Computed values

formula	space group	case	method	remark	lattice thermal conductivity along b at 300 K by the Boltzmann equation in HSE06, with one element's mass changed [W/(m K)]	lattice thermal conductivity along c at 300 K by the Boltzmann equation in HSE06, with one element's mass changed [W/(m K)]
Mg2InN	P63/mmc	temperature: 300, mass of: In, mass: 300.0	Boltzmann equation in the hybrid HSE06, with In's mass set to 300	without scattering by electrons; metallic, and in good metals electrons carry most of the heat; the lattice part leaves out scattering by electrons, so may be too high	10.37	1.86
Mg2AlCr3S8	R-3m	temperature: 300, mass of: Al, mass: 114.8	Boltzmann equation in the hybrid HSE06, with Al's mass set to 114.8	without scattering by spins	13.63	13.94